| compound | symmetry | method | remark | result |
|---|---|---|---|---|
| orthorhombic CsCF5 | Amm2, #38 | r2SCAN meta-GGA | - | unit-cell volume 256.1 Å³; number of formula units Z 2; volume per atom 18.29 Å³ |
| BaSr3Mg2P3Cl3 | Cm | GGA-PBEsol | - | volume of the conventional unit cell 697.1 Å³; number of atoms in the cell 24; volume per atom 29.04 Å³ |
| La3NiGa5 | P-62m | r2SCAN meta-GGA | - | volume of the conventional unit cell 199.1 Å³; number of atoms in the cell 9 |
| mullite-type PbAlO4B | - | r²SCANh | - | cell volume V 322.8 Å³; number of formula units Z 4; volume per atom 11.53 Å³ |
| hexagonal CuMo | P-6m2, #187 | MACE-MPA-0 (machine-learned potential) | - | unit cell volume 28.10 Å³; number of formula units Z 1 |
| monoclinic UCd3O6 | P2_1/c, #14 | r2SCAN meta-GGA | - | volume of the unit cell 271.4 Å³; number of formula units Z 2; volume per atom 13.57 Å³ |
| orthorhombic CGe3Si | Imm2, #44 | GGA-PBEsol | - | conventional cell volume (20 atoms) 349.7 Å³ |
| orthorhombic tungsten disilicide | Fddd, #70 | HSE06 hybrid DFT | - | unit cell volume (24 atoms) 319.1 Å³; volume per atom 13.30 Å³ |
| monoclinic Sn2Sc2O5 | P2_1/c, #14 | r²SCAN+rVV10 | - | unit cell volume 1056 Å³; number of formula units Z 8 |
| hexagonal Hf6PoTe2 | P6_3/mcm, #193 | r2SCAN meta-GGA | - | unit-cell volume (Z = 2) 430.7 Å³; volume per atom 23.93 Å³ |
| monoclinic ordered Ga0.25Al0.5In0.25P0.25As0.75 | Pm, #6 | SevenNet-l3i5+D3(BJ) (machine-learned potential) | - | cell volume 187.3 Å³; number of atoms in the cell 8; volume per atom 23.42 Å³ |
| 4H-AgI | P63mc | r²SCAN+D4 | - | unit cell volume 259.4 Å³; number of formula units Z 4; volume per atom 32.42 Å³ |
| orthorhombic V2Ti2CN3 | Cmmm, #65 | GFN1-xTB (tight binding) | - | unit cell volume (16 atoms) 134.7 Å³; volume per atom 8.417 Å³ |
| tetragonal CaBa3Sb2O | P4/mmm, #123 | GGA-PBE | - | unit cell volume 298.4 Å³; number of formula units Z 1 |
| IrCo2GeSi2 | Amm2 | r2SCAN meta-GGA | doubtful | cell volume V 146.1 Å³; number of formula units Z 2 |
| tetragonal ZnCr6GeC2 | P4/mmm, #123 | DFT-LDA | - | conventional cell volume (10 atoms) 107.4 Å³; volume per atom 10.74 Å³ |